Calculations on a barium dopant on a potassium site in KNbO4Rb2 (space group I-42m, No. 121) (1 out of 4) with LDA (remark: doubtful: it includes the strain energy of another functional's geometry) yield a substitution energy of -0.34 eV.
Calculations on the BeP2 (11-1)/AgScO2 (11-20) interface with r2SCAN+rVV10 yield a work of separation of 1.47 J/m², a shortest distance across of 1.54 Å and an interface dipole of 1.96 eV.